ZrNbAl intermetallic in P4/nmm / SG4 / V/N: 19.0 A^3/atom
Cs2Na2ThO4 in C2/m / DFT-r2SCAN / principal component of the electric field gradient at the cesium site: -15.8 ×10²¹ V/m² / quadrupole asymmetry parameter for cesium: 0.68 / Cs quadrupolar coupling magnitude: 1.31 MHz / highest zero-field quadrupole resonance frequency of the Cs nuclei: 0.268 MHz / principal component of the electric field gradient at the sodium site: 1.73 ×10²¹ V/m² / quadrupole asymmetry parameter for sodium: 0.63